Crystal  Symmetry  Functional  Unit cell volume (16 atoms) [Å³]
ordered CdS0.5Se0.25Te0.25  I-4, No. 82  rSCAN  456.3